First-principles data

r2SCAN + SOC run on trigonal Hg2ZnS3 in P3m1, no. 156 (remark: The undoped crystal's own electrons and holes change the coefficient by 10 μV/K or more up to 10¹⁹ per cm³ at 600 K and up to 10¹⁹ at 900 K, and the second set's often at heavier doping and lower temperature too. Those values, of which some even have their sign reversed, hang on the gap, and on giving electrons and holes the same relaxation time. r2SCAN usually makes a gap too narrow. HSE06 gives these bands a gap of 0.97 eV) finished: intrinsic a-axis thermopower at room temperature = -436 μV K⁻¹, intrinsic a-axis thermopower at 600 K = -204 μV K⁻¹, intrinsic a-axis thermopower at 900 K = -134 μV K⁻¹, intrinsic Seebeck coefficient along the c axis at room temperature = -549 μV K⁻¹, intrinsic Seebeck coefficient along the c axis at 600 K = -293 μV K⁻¹, intrinsic Seebeck coefficient along the c axis at 900 K = -220 μV K⁻¹
HSE06 + SOC run on beta-CaGe2 finished: intrinsic thermopower at room temperature = -41 μV K⁻¹, intrinsic thermopower at 600 K = -63 μV K⁻¹, intrinsic thermopower at 900 K = -74 μV K⁻¹